Ag5Pd4Pt in P-1, #2 | r²SCAN (remark: metallic, and in good metals electrons carry most of the heat) | B/G 3.23 | longitudinal acoustic velocity 4.14 km/s | shear wave velocity 1.94 km/s | mean sound velocity v_m 2.18 km/s | Θ_D 258 K | minimal lattice thermal conductivity (k_min) 0.70 W/m-K
AuCLa2Ni in P4/mmm, #123 | r²SCAN (remark: metallic, and in good metals electrons carry most of the heat) | B/G 2.69 | longitudinal acoustic velocity 4.10 km/s | shear wave velocity 2.04 km/s | mean sound velocity v_m 2.29 km/s | Θ_D 247 K | minimal lattice thermal conductivity (k_min) 0.60 W/m-K
Sr3CaMn2O5S2 in I-4m2 | r²SCAN | B/G 2.77 | longitudinal acoustic velocity 5.68 km/s | shear wave velocity 2.80 km/s | mean sound velocity v_m 3.15 km/s | Θ_D 368 K | minimal lattice thermal conductivity (k_min) 0.97 W/m-K
C26H20B2Cl2N4O4 in P-1, #2 | r2SCAN+rVV10 | B/G 2.56 | longitudinal acoustic velocity 3.68 km/s | shear wave velocity 1.86 km/s | mean sound velocity v_m 2.09 km/s | Θ_D 288 K | minimal lattice thermal conductivity (k_min) 0.88 W/m-K
Zn2SnSiN4 in Pmn21 | r²SCAN | B/G 1.96 | longitudinal acoustic velocity 7.19 km/s | shear wave velocity 3.96 km/s | mean sound velocity v_m 4.41 km/s | Θ_D 578 K | minimal lattice thermal conductivity (k_min) 1.6 W/m-K
BiNiO6Sc2 in R3, #146 | r2SCAN+U | B/G 2.44 | longitudinal acoustic velocity 6.31 km/s | shear wave velocity 3.25 km/s | mean sound velocity v_m 3.64 km/s | Θ_D 471 K | minimal lattice thermal conductivity (k_min) 1.3 W/m-K
BMo4Si in P4/mcc, #124 | r²SCAN (remark: metallic, and in good metals electrons carry most of the heat) | B/G 1.89 | longitudinal acoustic velocity 7.32 km/s | shear wave velocity 4.08 km/s | mean sound velocity v_m 4.54 km/s | Θ_D 571 K | minimal lattice thermal conductivity (k_min) 1.5 W/m-K
In2Mg7Pd2 in Immm, #71 | r²SCAN (remark: metallic, and in good metals electrons carry most of the heat) | B/G 2.21 | longitudinal acoustic velocity 4.55 km/s | shear wave velocity 2.42 km/s | mean sound velocity v_m 2.70 km/s | Θ_D 296 K | minimal lattice thermal conductivity (k_min) 0.71 W/m-K
Ca3Ge2P4 in P21/c, #14 | r²SCAN | B/G 1.39 | longitudinal acoustic velocity 5.99 km/s | shear wave velocity 3.63 km/s | mean sound velocity v_m 4.01 km/s | Θ_D 422 K | minimal lattice thermal conductivity (k_min) 0.92 W/m-K
CoGe2La in Cmcm, #63 | r²SCAN (remark: metallic, and in good metals electrons carry most of the heat) | B/G 1.73 | longitudinal acoustic velocity 4.75 km/s | shear wave velocity 2.71 km/s | mean sound velocity v_m 3.02 km/s | Θ_D 334 K | minimal lattice thermal conductivity (k_min) 0.78 W/m-K
BaSb in P-62m, #189 | r2SCAN+rVV10 | B/G 2.04 | longitudinal acoustic velocity 3.22 km/s | shear wave velocity 1.75 km/s | mean sound velocity v_m 1.95 km/s | Θ_D 166 K | minimal lattice thermal conductivity (k_min) 0.31 W/m-K
Ag4CoY5 in P4/mmm, #123 | r²SCAN (remark: metallic, and in good metals electrons carry most of the heat) | B/G 2.27 | longitudinal acoustic velocity 4.12 km/s | shear wave velocity 2.17 km/s | mean sound velocity v_m 2.43 km/s | Θ_D 254 K | minimal lattice thermal conductivity (k_min) 0.58 W/m-K
LaMg4Si2 in P42/mnm, #136 | r²SCAN (remark: metallic, and in good metals electrons carry most of the heat) | B/G 1.36 | longitudinal acoustic velocity 6.11 km/s | shear wave velocity 3.72 km/s | mean sound velocity v_m 4.11 km/s | Θ_D 438 K | minimal lattice thermal conductivity (k_min) 0.97 W/m-K
Te6TiZr2 in C2/m, #12 | r2SCAN+rVV10 (remark: metallic, and in good metals electrons carry most of the heat) | B/G 1.43 | longitudinal acoustic velocity 2.96 km/s | shear wave velocity 1.78 km/s | mean sound velocity v_m 1.97 km/s | Θ_D 189 K | minimal lattice thermal conductivity (k_min) 0.38 W/m-K
MnSe5Zn4 in R3m, #160 | r²SCAN | B/G 2.40 | longitudinal acoustic velocity 4.36 km/s | shear wave velocity 2.25 km/s | mean sound velocity v_m 2.52 km/s | Θ_D 264 K | minimal lattice thermal conductivity (k_min) 0.61 W/m-K
CrPd2Se4 in P4122, #91 | r²SCAN (remark: metallic, and in good metals electrons carry most of the heat) | B/G 4.29 | longitudinal acoustic velocity 4.19 km/s | shear wave velocity 1.76 km/s | mean sound velocity v_m 2.00 km/s | Θ_D 216 K | minimal lattice thermal conductivity (k_min) 0.57 W/m-K
NbS3-HP in P21/m, #11 | r2SCAN+rVV10 (remark: metallic, and in good metals electrons carry most of the heat) | B/G 1.53 | longitudinal acoustic velocity 4.58 km/s | shear wave velocity 2.70 km/s | mean sound velocity v_m 3.00 km/s | Θ_D 335 K | minimal lattice thermal conductivity (k_min) 0.78 W/m-K
CLaO in C2/m, #12 | r²SCAN | B/G 3.43 | longitudinal acoustic velocity 4.91 km/s | shear wave velocity 2.25 km/s | mean sound velocity v_m 2.53 km/s | Θ_D 292 K | minimal lattice thermal conductivity (k_min) 0.78 W/m-K
ILa in P63/mmc, #194 | r2SCAN+rVV10 (remark: metallic, and in good metals electrons carry most of the heat) | B/G 1.40 | longitudinal acoustic velocity 3.73 km/s | shear wave velocity 2.25 km/s | mean sound velocity v_m 2.49 km/s | Θ_D 232 K | minimal lattice thermal conductivity (k_min) 0.45 W/m-K
ClCuF10 in P21/c, #14 | r2SCAN+rVV10 | B/G 1.81 | longitudinal acoustic velocity 2.99 km/s | shear wave velocity 1.68 km/s | mean sound velocity v_m 1.87 km/s | Θ_D 239 K | minimal lattice thermal conductivity (k_min) 0.65 W/m-K
Mn2Pd3Pt4 in C2/m, #12 | r²SCAN (remark: metallic, and in good metals electrons carry most of the heat) | B/G 2.74 | longitudinal acoustic velocity 4.43 km/s | shear wave velocity 2.20 km/s | mean sound velocity v_m 2.47 km/s | Θ_D 298 K | minimal lattice thermal conductivity (k_min) 0.81 W/m-K
Ca2Ga3Ni2 in C2/m, #12 | r²SCAN (remark: metallic, and in good metals electrons carry most of the heat) | B/G 1.76 | longitudinal acoustic velocity 4.99 km/s | shear wave velocity 2.84 km/s | mean sound velocity v_m 3.15 km/s | Θ_D 357 K | minimal lattice thermal conductivity (k_min) 0.86 W/m-K
Er(SO4)(OH) in P21/c | r²SCAN | B/G 1.70 | longitudinal acoustic velocity 5.00 km/s | shear wave velocity 2.88 km/s | mean sound velocity v_m 3.19 km/s | Θ_D 431 K | minimal lattice thermal conductivity (k_min) 1.2 W/m-K
AlY2Zn2 in P4/mbm, #127 | r²SCAN (remark: metallic, and in good metals electrons carry most of the heat) | B/G 1.78 | longitudinal acoustic velocity 4.81 km/s | shear wave velocity 2.73 km/s | mean sound velocity v_m 3.03 km/s | Θ_D 324 K | minimal lattice thermal conductivity (k_min) 0.74 W/m-K